- Al5P3Se3 (space group #25), T = 600 K: r2SCAN 50% quantile of the κ_L-weighted phonon frequency distribution 69 1/cm, 90% quantile of the κ_L-weighted phonon frequency distribution 178 1/cm
- CoGa3 (space group P42/mnm), at 300 K: r2SCAN 50% quantile of the κ_L-weighted phonon frequency distribution 54 1/cm, 90% quantile of the κ_L-weighted phonon frequency distribution 221 1/cm
- SnP2O7 (space group #14), T = 600 K: r2SCAN 50% quantile of the κ_L-weighted phonon frequency distribution 77 1/cm, 90% quantile of the κ_L-weighted phonon frequency distribution 478 1/cm
- Nd2MgSnO6 (space group P21/c), at 600 K: r2SCAN 50% quantile of the κ_L-weighted phonon frequency distribution 53 1/cm, 90% quantile of the κ_L-weighted phonon frequency distribution 177 1/cm
- AgMgInSe3 (silver magnesium indium selenide) (space group #8), T = 300 K: r2SCAN+rVV10 50% quantile of the κ_L-weighted phonon frequency distribution 31 1/cm, 90% quantile of the κ_L-weighted phonon frequency distribution 89 1/cm
- Gd2SiO5 (space group #14), T = 300 K: r2SCAN 50% quantile of the κ_L-weighted phonon frequency distribution 51 1/cm, 90% quantile of the κ_L-weighted phonon frequency distribution 288 1/cm
- ScSbO4 (space group #14), T = 600 K: r2SCAN 50% quantile of the κ_L-weighted phonon frequency distribution 94 1/cm, 90% quantile of the κ_L-weighted phonon frequency distribution 251 1/cm
- InCrF4 (indium chromium fluoride) (space group #15), T = 300 K: r2SCAN+U 50% quantile of the κ_L-weighted phonon frequency distribution 245 1/cm, 90% quantile of the κ_L-weighted phonon frequency distribution 410 1/cm
- Co2Al5 (space group P63/mmc), at 600 K: r2SCAN 50% quantile of the κ_L-weighted phonon frequency distribution 93 1/cm, 90% quantile of the κ_L-weighted phonon frequency distribution 203 1/cm
- Li2NiO2 (space group Immm), at 600 K: r2SCAN+U 50% quantile of the κ_L-weighted phonon frequency distribution 126 1/cm, 90% quantile of the κ_L-weighted phonon frequency distribution 276 1/cm
- D03 Ta3W (space group #225), T = 300 K: r2SCAN 50% quantile of the κ_L-weighted phonon frequency distribution 112 1/cm, 90% quantile of the κ_L-weighted phonon frequency distribution 151 1/cm
- Sc2Zr5O13 (scandium zirconium oxide) (space group #146), T = 300 K: r2SCAN 50% quantile of the κ_L-weighted phonon frequency distribution 40 1/cm, 90% quantile of the κ_L-weighted phonon frequency distribution 261 1/cm
- BaHf4(PO4)6 (space group R-3), at 300 K: r2SCAN 50% quantile of the κ_L-weighted phonon frequency distribution 55 1/cm, 90% quantile of the κ_L-weighted phonon frequency distribution 212 1/cm
- RbCo2Se3 (rubidium cobalt selenide) (space group #63), T = 300 K: r2SCAN 50% quantile of the κ_L-weighted phonon frequency distribution 47 1/cm, 90% quantile of the κ_L-weighted phonon frequency distribution 174 1/cm
- InGaN2 (indium gallium nitride) (space group #26), T = 300 K: r2SCAN 50% quantile of the κ_L-weighted phonon frequency distribution 80 1/cm, 90% quantile of the κ_L-weighted phonon frequency distribution 187 1/cm
- CuMnHfS4 (copper manganese hafnium sulfide) (space group #74), T = 300 K: r2SCAN 50% quantile of the κ_L-weighted phonon frequency distribution 35 1/cm, 90% quantile of the κ_L-weighted phonon frequency distribution 101 1/cm
- hcp Ag (space group P63/mmc), at 300 K: r2SCAN 50% quantile of the κ_L-weighted phonon frequency distribution 82 1/cm, 90% quantile of the κ_L-weighted phonon frequency distribution 121 1/cm
- RbCr3S3 (rubidium chromium sulfide) (space group #176), T = 600 K: r2SCAN 50% quantile of the κ_L-weighted phonon frequency distribution 87 1/cm, 90% quantile of the κ_L-weighted phonon frequency distribution 196 1/cm
- Ge2S3 (space group #62), T = 600 K: r2SCAN+rVV10 50% quantile of the κ_L-weighted phonon frequency distribution 60 1/cm, 90% quantile of the κ_L-weighted phonon frequency distribution 148 1/cm